Q: What does HSEsol+SOC give for La4Mg3Ga (R-3m, no. 166)?
A: The calculated band gap E_g is 0.00 eV.

Task: estimate the WC result for CsCrTe2 (R3m, no. 160) (+1% (0001) biaxial strain).
Answer: maximum spin magnetic moment on a single atom 2.895 Bohr magnetons, E_MCA (positive: easy axis, negative: easy plane) 0.038 meV/atom, uniaxial magnetocrystalline anisotropy constant K_u (positive for easy axis) 0.194 MJ/m³, orbital moment m_orb of the most strongly magnetic element 0.034 Bohr magnetons, E(ε) − E(0) 1.144 meV/atom and ⟨σ_∥⟩ (tension positive) 0.693 GPa